Computed values

[HSE06 with spin–orbit coupling] ThReB₄ (Cmmm): undoped conductivity over relaxation time (a, 300 K) = 260 ×10¹⁸ per Ω m s, undoped conductivity over relaxation time (a, 600 K) = 250 ×10¹⁸ per Ω m s, undoped conductivity over relaxation time (a, 900 K) = 250 ×10¹⁸ per Ω m s, undoped conductivity over relaxation time (b, 300 K) = 130 ×10¹⁸ per Ω m s, undoped conductivity over relaxation time (b, 600 K) = 130 ×10¹⁸ per Ω m s, undoped conductivity over relaxation time (b, 900 K) = 130 ×10¹⁸ per Ω m s
[HSE06 with spin–orbit coupling] AgZnInSe₃ (Cm): undoped conductivity over relaxation time (600 K) = 0.00065 ×10¹⁸ per Ω m s, undoped conductivity over relaxation time (900 K) = 0.022 ×10¹⁸ per Ω m s
[r2SCAN with spin–orbit coupling] SnTa3S6 (P63/mcm) (remark: The undoped crystal's own electrons and holes change the coefficient by 10 μV/K or more up to 10²¹ per cm³ at 300 K, up to 10²¹ at 600 K and up to 10²¹ at 900 K, and the second set's often at heavier doping and lower temperature too. Those values hang on the overlap, and on giving electrons and holes the same relaxation time. r2SCAN can close a real gap. HSE06 gives these bands no gap): undoped conductivity over relaxation time (300 K) = 110 ×10¹⁸ per Ω m s, undoped conductivity over relaxation time (600 K) = 110 ×10¹⁸ per Ω m s, undoped conductivity over relaxation time (900 K) = 100 ×10¹⁸ per Ω m s
[HSE06 with spin–orbit coupling] KSb2 (C2/m): undoped conductivity over relaxation time (600 K) = 0.023 ×10¹⁸ per Ω m s, undoped conductivity over relaxation time (900 K) = 0.30 ×10¹⁸ per Ω m s
[HSE06 with spin–orbit coupling] SrCuInS₃ (P2₁/m): undoped conductivity over relaxation time (best conducting, 900 K) = 0.00041 ×10¹⁸ per Ω m s, undoped conductivity over relaxation time (second, 900 K) = 0.00020 ×10¹⁸ per Ω m s, undoped conductivity over relaxation time (third, 900 K) = 0.00011 ×10¹⁸ per Ω m s
[HSE06 with spin–orbit coupling] LaBiO₂Te (I4mm): undoped conductivity over relaxation time (a, 600 K) = 0.00089 ×10¹⁸ per Ω m s, undoped conductivity over relaxation time (a, 900 K) = 0.040 ×10¹⁸ per Ω m s, undoped conductivity over relaxation time (c, 600 K) = 0.00013 ×10¹⁸ per Ω m s, undoped conductivity over relaxation time (c, 900 K) = 0.0078 ×10¹⁸ per Ω m s
[r2SCAN with spin–orbit coupling] YbZn₂Sb₂ (P-3m1) (remark: The undoped crystal's own electrons and holes change the coefficient by 10 μV/K or more up to 10²¹ per cm³ at 300 K, up to 10²¹ at 600 K and up to 10²¹ at 900 K, and the second set's often at heavier doping and lower temperature too. Those values, of which some even have their sign reversed, hang on the overlap, and on giving electrons and holes the same relaxation time. r2SCAN can close a real gap): undoped conductivity over relaxation time (a, 300 K) = 93 ×10¹⁸ per Ω m s, undoped conductivity over relaxation time (a, 600 K) = 140 ×10¹⁸ per Ω m s, undoped conductivity over relaxation time (a, 900 K) = 190 ×10¹⁸ per Ω m s, undoped conductivity over relaxation time (c, 300 K) = 25 ×10¹⁸ per Ω m s, undoped conductivity over relaxation time (c, 600 K) = 33 ×10¹⁸ per Ω m s, undoped conductivity over relaxation time (c, 900 K) = 40 ×10¹⁸ per Ω m s
[HSE06 with spin–orbit coupling] rhombohedral Sb₂Se₃: undoped conductivity over relaxation time (300 K) = 0.012 ×10¹⁸ per Ω m s, undoped conductivity over relaxation time (600 K) = 0.23 ×10¹⁸ per Ω m s, undoped conductivity over relaxation time (900 K) = 0.91 ×10¹⁸ per Ω m s